DFT results

crystal	symmetry	system	method	result	experiment
orthorhombic Ca6Mg5Ga	Immm, no. 71	-	r²SCAN	optical dielectric constant (real part, 633 nm) -7.1; imaginary part of the dielectric constant at a wavelength of 633 nm 12	-
cinnabar-type HgSe	P3221	(10-10) surface	r2SCAN+rVV10	surface ionization energy 5.68 eV	HgSe (F-43m): surface ionisation energy 5.8 eV (photoelectric threshold)
monoclinic Sr2BN2I	P2_1/m, no. 11	600 K	r²SCAN	median group speed of heat-carrying modes in the direction of best heat conduction 1.3 km s⁻¹	-
monoclinic CaGaGe	C2/m, no. 12	-	r²SCAN	magnitude of CQ(Ga) 15.9 MHz; max. NQR freq. (Ga) 8.60 MHz; electric field gradient Vzz at Ge 4.63 ×10²¹ V/m²; EFG asymmetry (Ge) 0.47; magnitude of CQ(Ge) 21.9 MHz; max. NQR freq. (Ge) 3.59 MHz	-
CdZnTe2	Cm	Al on Zn's site, site 2a at 0.75 0 0.25	HSE06	donor level (+1/0) above Ev 1.82 eV; donor level (+1/0) below Ec 0.01 eV	-
Li2Mo2Se3	P-1	(001) surface	r²SCAN	surface formation energy 0.25 J m-2	-
triclinic KMo4S8	P-1, no. 2	-	r²SCAN	magnetic moment 0.00 μB per atom	-
tetragonal Ho2Cu2In	P4/mbm, no. 127	-	r²SCAN	compressive thermal stress along a per unit temperature rise in a fixed cell at 300 K 3.2 MPa/K; b-axis thermal pressure coefficient at 300 K 3.2 MPa/K; ∂Pc/∂T at constant strain at 300 K 3.2 MPa/K	-